We ran DFT (r2SCAN) on CaIrZnSn (Amm2) and found that its single-crystal elastic constant C44 is 27.2 GPa, its single-crystal elastic constant C55 is 32.2 GPa and its single-crystal elastic constant C66 is 61.8 GPa. When BaAu₃Ga₂ (Cmcm) is calculated with DFT (r2SCAN), the CIE 1976 lightness is 79, the color coordinate a* is 0.00, the b* coordinate in CIELAB colour space is 4 and the C*ab is 4. We ran DFT (r2SCAN) on Y₅Au₂Bi (I4/mcm) and found that its ħω_p (intraband, unscreened) is 2.07 eV, its lowest unscreened intraband plasma energy over electric-field directions is 1.89 eV, its lowest plasmon energy is 13.04 eV, its negative of the ratio of the real to the imaginary part of the permittivity at 633 nm is 0.17, its absorptance averaged over the solar spectrum in the opaque limit is 48 % and its daylight transmission at 10 nm thickness is 41 %. We ran DFT (r2SCAN) on a (101̄2) slab of Ti₂SiC MAX phase and found that its work function φ is 3.33 eV.